## triclinic C7H7CeN2O8 (P-1)
r2SCAN+rVV10 results
average volume of cerium atoms by Bader partitioning: 16.7 Å^3
average volume of carbon atoms by Bader partitioning: 7.5 Å^3
average volume of oxygen atoms by Bader partitioning: 15.8 Å^3
average volume of nitrogen atoms by Bader partitioning: 13.9 Å^3
average volume of hydrogen atoms by Bader partitioning: 3.6 Å^3

## tetragonal LiAgF5 (I-4)
r2SCAN meta-GGA results
average volume of lithium atoms by Bader partitioning: 3.2 Å^3
average volume of silver atoms by Bader partitioning: 10.7 Å^3
average volume of fluorine atoms by Bader partitioning: 15.0 Å^3

## VPd5Pt2 (Pbam)
r2SCAN meta-GGA results
average volume of vanadium atoms by Bader partitioning: 9.5 Å^3
average volume of palladium atoms by Bader partitioning: 14.7 Å^3
average volume of platinum atoms by Bader partitioning: 17.4 Å^3

## triclinic C16H14N4O2 (P-1)
r2SCAN+rVV10 results
average volume of carbon atoms by Bader partitioning: 10.2 Å^3
average volume of hydrogen atoms by Bader partitioning: 5.6 Å^3
average volume of oxygen atoms by Bader partitioning: 16.8 Å^3
average volume of nitrogen atoms by Bader partitioning: 13.9 Å^3

## monoclinic CsCeP4O12 (P21)
r2SCAN+U results
average volume of cesium atoms by Bader partitioning: 38.1 Å^3
average volume of cerium atoms by Bader partitioning: 17.4 Å^3
average volume of phosphorus atoms by Bader partitioning: 2.9 Å^3
average volume of oxygen atoms by Bader partitioning: 17.0 Å^3

## La5Si3N9 (Cmce)
r2SCAN meta-GGA results
average volume of lanthanum atoms by Bader partitioning: 18.9 Å^3
average volume of silicon atoms by Bader partitioning: 3.2 Å^3
average volume of nitrogen atoms by Bader partitioning: 15.6 Å^3

## tetragonal PtBi4 (I41/a)
r2SCAN+rVV10 results
average volume of platinum atoms by Bader partitioning: 23.5 Å^3
average volume of bismuth atoms by Bader partitioning: 30.0 Å^3

## triclinic Li2CaNpCl8 (P-1)
r2SCAN+U results
average volume of lithium atoms by Bader partitioning: 3.7 Å^3
average volume of calcium atoms by Bader partitioning: 13.6 Å^3
average volume of neptunium atoms by Bader partitioning: 18.5 Å^3
average volume of chlorine atoms by Bader partitioning: 35.7 Å^3